Crystal; Symmetry; Theory; Result
CaPd2Ga2; P4/nmm; r2SCAN meta-GGA; "nearest-neighbour bond length d(Pd–Ga) 2.50 Å; nearest-neighbour bond length d(Ca–Pd) 3.17 Å"
Sc4MgGa5; P4/mmm; r2SCAN meta-GGA; "nearest-neighbour bond length d(Mg–Ga) 2.85 Å; nearest-neighbour bond length d(Sc–Ga) 2.89 Å"
Mg3Zn7Ga2; R-3m; r2SCAN meta-GGA; "smallest zinc–zinc separation d_min 2.54 Å; nearest-neighbour bond length d(Zn–Ga) 2.64 Å; nearest-neighbour bond length d(Mg–Zn) 2.96 Å; nearest-neighbour bond length d(Mg–Ga) 3.01 Å"
Eu3Ge2As4; P21/c; r2SCAN+rVV10; "nearest-neighbour bond length d(Ge–As) 2.42 Å; nearest-neighbour bond length d(Eu–As) 3.03 Å"
Cs2Cu2CrS4; P42/mcm; r2SCAN meta-GGA; "nearest-neighbour bond length d(Cr–S) 2.21 Å; nearest-neighbour bond length d(Cu–S) 2.34 Å; nearest-neighbour bond length d(Cs–S) 3.58 Å"
LiTi2Br8; C2/m; r2SCAN+U+rVV10; "nearest-neighbour bond length d(Ti–Br) 2.34 Å; nearest-neighbour bond length d(Li–Br) 2.71 Å"
C28H24CoN18; P-1; r2SCAN+rVV10; "nearest-neighbour bond length d(C–H) 1.08 Å; nearest-neighbour bond length d(C–N) 1.17 Å; smallest carbon–carbon separation d_min 1.39 Å; nearest-neighbour bond length d(Co–N) 2.08 Å"
C11H17ClO3Pd; P-1; r2SCAN+rVV10; "nearest-neighbour bond length d(H–C) 1.08 Å; nearest-neighbour bond length d(C–O) 1.22 Å; smallest carbon–carbon separation d_min 1.41 Å; nearest-neighbour bond length d(Pd–C) 2.08 Å; nearest-neighbour bond length d(Pd–Cl) 2.39 Å"
K6PbI8; Fm-3m; r2SCAN+rVV10; "nearest-neighbour bond length d(Pb–I) 3.26 Å; nearest-neighbour bond length d(K–I) 3.48 Å"
CsAcHgS3; P21/m; r2SCAN+rVV10; "nearest-neighbour bond length d(Hg–S) 2.47 Å; nearest-neighbour bond length d(Ac–S) 2.94 Å; nearest-neighbour bond length d(Cs–S) 3.56 Å"
Mg3N2; R-3c; r2SCAN meta-GGA; nearest-neighbour bond length d(Mg–N) 2.09 Å
K2Ni3Se4; Fddd; r2SCAN meta-GGA; "nearest-neighbour bond length d(Ni–Se) 2.32 Å; nearest-neighbour bond length d(K–Se) 3.48 Å"